AlCr2VO6 (No. 146), at T = 600 K
functional: r2SCAN+U
cubic anharmonicity of the forces at classical thermal amplitudes as a percentage of the harmonic term: 18
Γ_4ph as a percentage of Γ_total for heat-carrying phonons: 5
percentage contribution of tunneling to thermal conductivity: 5

BaAl2Se2S2 (Cccm), at 600 K
functional: r2SCAN+rVV10
cubic anharmonicity of the forces at classical thermal amplitudes as a percentage of the harmonic term: 25
Γ_4ph as a percentage of Γ_total for heat-carrying phonons: 13
percentage contribution of tunneling to thermal conductivity: 11

orthorhombic GeS, at T = 300 K
functional: r2SCAN+rVV10
cubic anharmonicity of the forces at classical thermal amplitudes as a percentage of the harmonic term: 18
Γ_4ph as a percentage of Γ_total for heat-carrying phonons: 9
percentage contribution of tunneling to thermal conductivity: 3

BaNiAtO6 (No. 5), at T = 300 K
functional: r2SCAN+U
cubic anharmonicity of the forces at classical thermal amplitudes as a percentage of the harmonic term: 16
Γ_4ph as a percentage of Γ_total for heat-carrying phonons: 5
percentage contribution of tunneling to thermal conductivity: 3

Sr2MnO4 (I4/mmm), at 600 K
functional: r2SCAN+U
cubic anharmonicity of the forces at classical thermal amplitudes as a percentage of the harmonic term: 20
Γ_4ph as a percentage of Γ_total for heat-carrying phonons: 11
percentage contribution of tunneling to thermal conductivity: 8

In2SiO5 (No. 58), at T = 600 K
functional: r²SCAN
cubic anharmonicity of the forces at classical thermal amplitudes as a percentage of the harmonic term: 21
Γ_4ph as a percentage of Γ_total for heat-carrying phonons: 14
percentage contribution of tunneling to thermal conductivity: 14

Li4Be3(PO4)3Br (P-43n), at 300 K
functional: r²SCAN
cubic anharmonicity of the forces at classical thermal amplitudes as a percentage of the harmonic term: 14
Γ_4ph as a percentage of Γ_total for heat-carrying phonons: 6
percentage contribution of tunneling to thermal conductivity: 6

monazite-type LaAsO4 (P21/c), at 600 K
functional: r²SCAN
cubic anharmonicity of the forces at classical thermal amplitudes as a percentage of the harmonic term: 22
Γ_4ph as a percentage of Γ_total for heat-carrying phonons: 17
percentage contribution of tunneling to thermal conductivity: 33